Calculated properties

| Crystal | Space group | Case | Functional | Result |
|---|---|---|---|---|
| Si0.4375Ge0.53125Sn0.03125/Si0.6875Ge0.21875Sn0.09375 on Si0.5Ge0.5(001) | - | - | HSE06 + SOC | conduction-band offset (second layer minus the first layer) -0.139 eV; valence-band offset (first layer minus the second layer) 0.085 eV; calculated bandgap of the first layer 0.888 eV; calculated bandgap of the second layer 0.834 eV |
| ZnK2Si2O6 | C2221 | electrons in the conduction band | r2SCAN + SOC | maximum PF/τ at room temperature 2.8 ×10¹⁰ W/(m K² s); maximum PF/τ at 600 K 7.9 ×10¹⁰ W/(m K² s); maximum PF/τ at 900 K 15 ×10¹⁰ W/(m K² s) |
| Mn2P2O7 | P21/c | - | r2SCAN0 | calculated band gap 5.89 eV |
| Ca4DyO10B3 | Cm | - | r²SCAN | n(Dy 5d) per atom summed over filled states 1.2; occupied Dy 5d band centre relative to the VBM -2.33 eV; n(B 2p) per atom summed over filled states 1.1; occupied B 2p band centre relative to the VBM -4.13 eV; n(O 2p) per atom summed over filled states 5.1; occupied O 2p band centre relative to the VBM -2.28 eV |